3R-NbS2 [R3m] was studied in GFN1-xTB (tight binding) (remark: doubtful: it relaxed to a cell whose proportions differ from the given one's by over 8%), where its volume of the conventional unit cell (hexagonal axes) equals 143.4 Å³ and its number of atoms in the cell equals 9.